MgSrBa₂Te₄ (P2/m, #10) by DFT (r2SCAN) → cell volume V 302.5 Å³, number of atoms in the cell 8, volume per atom 37.81 Å³
PbWO₄ (Pnna, #52) by DFT-PBEsol → cell volume V 336.6 Å³, number of formula units Z 4
Na₄H₂O₂BrCl (Pm, #6) by r2SCAN+D4 → cell volume V (10 atoms) 156.8 Å³, volume per atom 15.68 Å³
Rh₈Mg₂CsGe₂As₃ (P4/mmm, #123) by DFT (r2SCAN) → cell volume V 279.4 Å³, number of formula units Z 1
CoTmC₂ (Amm2, #38) by DFT (r2SCAN) → cell volume V (Z = 2) 91.28 Å³
HfAg₂SrF₈ (Pmmm, #47) by DFT (r2SCAN) → cell volume V (12 atoms) 174.5 Å³, volume per atom 14.54 Å³
AgAuPtY (I4̄m2, #119) by hybrid DFT (HSE06) → cell volume V 149.8 Å³, number of atoms in the cell 8
ZnLiCsS₂ (I4̄m2, #119) by hybrid DFT (HSE06) → cell volume V (Z = 2) 234.1 Å³, volume per atom 23.41 Å³